Simulation summary

We ran r²SCAN+rVV10 on HgCd2S3(110) [Cmc21] (HgCdS2-terminated, with Cd2S2 beneath) and found that its γ_surf is 0.43 J m⁻².